DFT results

* ScRu5Ga4 (P4/mmm): r2SCAN meta-GGA average atomic basin volume of scandium from Bader analysis 9.6 Å3, average atomic basin volume of ruthenium from Bader analysis 17.3 Å3, average atomic basin volume of gallium from Bader analysis 11.2 Å3
* KLiIn2I8 (P-3): r²SCAN+rVV10 hull distance 23 meV atom⁻¹, cohesive energy per atom 2.53 eV atom⁻¹, density 4.39 g/cm3, DFT+SOC formation energy -0.898 eV atom⁻¹
* V4AlC2Sb (P-6m2): r2SCAN meta-GGA calculated energy gap 0.00 eV
* Sc3AgAl2 (P4/mmm), cell parameters taken from Sc3CuAl2: r2SCAN meta-GGA calculated energy gap 0.00 eV